Computed values

Ba6SbTe2I3 (C2/m) was studied in r2SCAN+rVV10, where its C11 equals 49.1 GPa, its C12 equals 15.1 GPa, its C13 equals 22.1 GPa, its C22 equals 49.6 GPa, its C23 equals 22.3 GPa and its C33 equals 34.8 GPa.

Within r2SCAN+U, Ca2V3O8 (P63, No. 173) is found to have a C11 of 186 GPa, a C12 of 122 GPa, a C13 of 83.1 GPa, a C33 of 175 GPa and a C44 of 17.2 GPa.